Simulation summary

formula, space group, case, method, remark, result, expt.
B2 PdAl, -, compare: structure, DFT (PBEsol), -, V0 (PBEsol) 14.08 Å³/atom; PBEsol formation enthalpy ΔHf at 0 K -0.896 eV per atom, PdAl (phase not stated): formation enthalpy = -185 kJ/mol
PdAu, R-3m, -, DFT-LDA, -, ΔEf -0.03 eV per atom, -
Pd₅Cu₂Ag₂ intermetallic, P1̄, -, DFT (r2SCAN), -, unscreened intraband plasma energy 4.52 eV; smallest principal Drude plasma energy ħω_p 3.87 eV; −Re(ε)/Im(ε) at a wavelength of 633 nm 0.48; solar absorptance at zero transmittance 34 %; T_lum (film thickness 10 nm) 27 %; width of the hyperbolic frequency range 0.00 eV, -
BaAg₂GeSe₄, I222, -, r²SCAN+rVV10, -, average self-force constant of Ag 52 N/m; average self-force constant of Ba 57 N/m; average self-force constant of Ge 216 N/m; average self-force constant of Se 109 N/m, -
Sr₃Au₂ intermetallic, R3̄, "(112̄6) surface, terminated by Sr₂Au over Sr", DFT (r2SCAN), -, work function φ 2.68 eV, -
Ir₃Cu intermetallic, R3̄m, -, DFT (r2SCAN), -, energy of the highest-frequency phonon mode 31 meV, -
thallium cadmium uranium oxide Tl₂Cd₂UO₆, C2/m, -, r²SCAN+SOC, -, valence-band spin splitting Δv 0.00 meV; linear spin-splitting coefficient for holes 0.00 eV Å; CB spin splitting 0.00 meV; conduction-band spin-splitting coefficient α 0.00 eV Å, -
Fe₅Co₆Al intermetallic, Immm, -, DFT (r2SCAN), -, theoretical density 7.97 g/cm3; formation energy ΔEcp relative to the most competing phases 1 meV atom⁻¹; cohesive energy per atom 4.89 eV per atom; DOS at EF 0.19 per eV per atom, -
Ga4As3P, P-43m, holes, r²SCAN+SOC, -, peak τ-scaled power factor σS²/τ at 300 K 9.2 ×10¹⁰ W/(m K² s); peak τ-scaled power factor σS²/τ at 600 K 33 ×10¹⁰ W/(m K² s); peak τ-scaled power factor σS²/τ at 900 K 65 ×10¹⁰ W/(m K² s), -
ScSb₃S₆, P2₁/m, -, r²SCAN+SOC, "The undoped crystal's own electrons and holes change the coefficient by 10 μV/K or more up to 10¹⁸ per cm³ at 900 K, and the second set's often at heavier doping and lower temperature too. Those values hang on the gap, and on giving electrons and holes the same relaxation time. r2SCAN usually makes a gap too narrow. HSE06 gives these bands a gap of 1.38 eV", "σ/τ (undoped, 600 K) 0.00054 ×10¹⁸ per Ω m s; σ/τ (undoped, 900 K) 0.019 ×10¹⁸ per Ω m s", -
rhodium arsenide RhAs₂, P2₁/c, -, HSE06+SOC, -, "intrinsic charge-carrier density (ni, 600 K) 1.7e+17 per cm³; intrinsic charge-carrier density (ni, 900 K) 3.6e+18 per cm³", -
hexagonal cadmium selenide (101̄0) covered by cubic iridium(111), -, -, r²SCAN+rVV10, this method failed a lab check: work of separation, work of separation per unit area 1.55 J/m^2, -
amorphous As22Te49S29, -, -, r²SCAN+rVV10, a learned potential made the glass; its conductivities tend to be high, Cahill-Pohl lower limit to the thermal conductivity at 300 K 0.26 W/m-K; Cahill–Pohl κ_min(T → ∞) 0.26 W/m-K; longitudinal speed of sound 2.27 km s⁻¹; shear wave velocity 1.23 km s⁻¹, -
Mn₂NbAl intermetallic, Fm3̄m, -, DFT (r2SCAN), -, Fermi-level DOS projected onto Mn 3d orbitals (per eV per Mn atom) 0.76; Fermi-level DOS projected onto Nb 4d orbitals (per eV per Nb atom) 0.71; Fermi-level DOS projected onto Al 3p orbitals (per eV per Al atom) 0.31, -
In2Ga2S5Se, C2, -, hybrid DFT (HSE06), -, calculated lowest direct bandgap 1.042 eV, -
C₁₃H₁₄N₂O₂, P1̄, -, r²SCAN+rVV10, -, nearest-neighbour bond length d(C–H) 1.08 Å; nearest-neighbour bond length d(C–O) 1.22 Å; nearest-neighbour bond length d(C–N) 1.34 Å; nearest-neighbour spacing d(N–N) 1.35 Å; nearest-neighbour spacing d(C–C) 1.38 Å, -
TiTl₂ intermetallic, R3̄m, "double counting: fixed, bands: r2scan, kelvin: 600", r²SCAN+DMFT at 600 K with a fixed double counting, -, "proportion of states on the magnetic ions at the poorer edge of the DMFT band gap, defined as 0 if the gap is absent or set by a broad band 0.00 %", -
ZrTaFe₂ intermetallic, P4/mmm, -, DFT (r2SCAN), -, ⟨V_Bader⟩(Zr) 14.2 Å³; ⟨V_Bader⟩(Ta) 15.0 Å³; ⟨V_Bader⟩(Fe) 15.8 Å³, -
Cs₂Zn₃GeP₄, C222, -, r²SCAN+rVV10 shifted to the HSE06 gap, -, static refractive index n(0) 2.82; high-frequency dielectric constant 7.93; refractive index n (λ = 589 nm) 3.11; static electronic birefringence 0.298; birefringence Δn at 589 nm 0.512; direct optical absorption onset E_onset at 1 μm⁻¹ 1.70 eV, -
LuTiTaO6, P21/c, -, r²SCANh, -, static dielectric constant κ 22.7, -
cadmium oxide Cd₃O₂, Cc, -, DFT (r2SCAN), -, E_hull 89 meV atom⁻¹; cohesive energy per atom 2.69 eV per atom; theoretical density 7.39 g/cm3, -
V₂Ni₃Rh₃ intermetallic, Pmmm, -, DFT (r2SCAN), -, single-crystal elastic constant C44 157 GPa; single-crystal elastic constant C55 142 GPa; single-crystal elastic constant C66 166 GPa, -
barium yttrium niobium oxide Ba₃YNb₂O₉, P3̄m1, -, DFT (r2SCAN), -, "O 2p PDOS per atom integrated over occupied states 5.0; oxygen 2p band centre (filled states only, Fermi level at zero) -5.22 eV", -
La₄PtPTe₂, P2/m, -, r²SCAN+rVV10, -, Fermi-level density of states g(EF) in the presence of SOC 0.65 per eV per atom, -